Computed values

GaAl7 (Fm-3m) by r2SCAN -> unit cell volume 512.0 Å³, number of formula units Z 4
B₄P₃Bi (Amm2) by SevenNet-l3i5 (machine-learned potential) -> unit cell volume 218.6 Å³, number of formula units Z 2